Computed values

According to r2SCAN, RhZnTeO6 (No. 163) has a net magnetic moment of 1.00 μB per formula unit.

According to r2SCAN, N2H6AsF5 (No. 34) has a net magnetic moment of 0.00 μB per formula unit.

According to r2SCAN, Pd12Cr3V (No. 123) has a total magnetic moment per formula unit of 0.00 μB.

At the r2SCANh level, sanmartinite (WZnO4) shows a magnetic moment per formula unit of 0.00 μB.

According to r2SCAN, Na2BeSe2 (P-4m2) has a magnetic moment of 0.00 μB/formula unit.

At the r2SCAN+U level, Fe4Mn3Zn4O16 (No. 8) shows a magnetic moment of 0.00 μB/formula unit.

At the r2SCAN+rVV10 level, Al16O23 (C2) shows a total magnetic moment of 0.00 μB/formula unit.

At the r2SCAN level, monoclinic NbYO4 shows a magnetic moment per formula unit of 0.00 μB.

At the WC level, Fe2Co2PtNi (P-3m1) (remark: another spin order may be lower) shows a magnetic moment per formula unit of 9.64 μB.

According to r2SCAN, Ni2MnMgN (No. 123) (remark: another spin order may be lower) has a total magnetic moment of 3.56 μB/formula unit.

According to r2SCAN, FeMnSi (No. 156) (remark: the magnetic order is undecided) has a total spin moment of 1.00 μB/formula unit.

According to r2SCAN, Mg2Zn (P63/mmc) has a total magnetic moment of 0.00 μB per formula unit.

At the r2SCAN level, Sc6AsS5 (C2/m) shows a total magnetic moment of 0.00 μB/formula unit.

According to r2SCAN, InMgSc2 (No. 225) has a total spin moment per formula unit of 0.00 μB.

At the HSE06 level, NiRbCsF5 (No. 44) (remark: another spin order may be lower) shows a net magnetic moment of 1.00 μB per formula unit.

At the r2SCAN level, Nb2SrO6 (No. 123) shows a total magnetic moment of 0.00 μB/formula unit.